DFT results

Formula	Space group	Theory	C-site V_zz [×10²¹ V/m²]	EFG asymmetry (C)
Sc3C2	R-3m	r2SCAN+rVV10	0.75	0.00